{"formula": "Li4WO5", "sg": "#2", "case": "substitutional nitrogen impurity at the oxygen site, most favourable growth environment for this defect, position 2i, (x, y, z) = (0.17, 0.81, 0.57)", "xc": "r²SCAN with HSE06 band edges", "formation energy (EF = Eg/2) [eV]": 1.53}
{"formula": "CaTa2O(P4O13)(P2O7)", "sg": "#12", "case": "substitutional fluorine impurity at the oxygen site, most favourable growth environment for this defect, position 4i, (x, y, z) = (0.28, 0, 0.46)", "xc": "r²SCAN with HSE06 band edges", "remark": "further charges may be stable; Its formation energy is below zero at every Fermi level, so either the crystal takes up this defect in bulk, or a competing phase that would limit it isn't listed", "formation energy (EF = Eg/2) [eV]": -1.52}
{"formula": "CuHg2GaS4", "sg": "#82", "case": "vacancy on the mercury sublattice, Wyckoff 2c, x = 0, y = 0.5, z = 0.25, in the chemical potential limit that most favors the defect", "xc": "r²SCAN with HSE06 band edges", "formation energy (EF = Eg/2) [eV]": 1.09}
{"formula": "Cs2Ac2ZrSe6", "sg": "#12", "case": "interstitial hydrogen atom, growth conditions giving the lowest defect formation energy", "xc": "r²SCAN+rVV10 with HSE06 band edges", "formation energy (EF = Eg/2) [eV]": 1.41}